Calculated properties

## Cu2NiSiO5 in C2/m
Boltzmann equation in r²SCAN+U results
remark: without scattering by spins
ratio of the lattice thermal conductivity in r2SCAN+U at 300 K in the best direction to that in the worst: 2.5
lattice thermal conductivity in r2SCAN+U at 300 K in the worst direction: 4.40 W/(m K)
mean lattice thermal conductivity at 300 K by the Boltzmann equation in r2SCAN+U: 7.07 W/(m K)